r²SCAN+rVV10 gives glassy (ZrO2)0.641(Bi2O3)0.105(TiO2)0.177(HfO2)0.077 (remark: a learned potential made the glass) a high-frequency dielectric constant of 4.96 and a static dielectric constant κ of 25.9.
r²SCAN+rVV10 predicts that amorphous Sn65In20W15 oxide (remark: a learned potential made the glass) has a high-frequency dielectric constant of 4.28 and a static dielectric constant κ of 14.8.